First-principles data

DFT-r2SCAN gives GaNi$_{4}$Gd$_{2}$P$_{3}$ (No. 99) a cell volume (Z = 1) of 146.5 Å³ and a volume per atom of 14.65 Å³.

DFT-PBEsol gives In$_{4}$P$_{2}$BiSb (No. 160) a volume of the unit cell (hexagonal axes) of 732.3 Å³ and a number of atoms in the cell of 24.

r2SCAN+U predicts that CeBa$_{2}$N$_{2}$ (No. 166) has a cell volume V (hexagonal axes) of 396.4 Å³ and a number of formula units Z of 3.

MACE-MPA-0 (machine-learned potential) predicts that ordered YIn$_{0.5}$Ga$_{0.5}$O$_{3}$ (No. 146) has a cell volume (hexagonal axes) of 398.0 Å³ and a number of atoms in the cell of 30.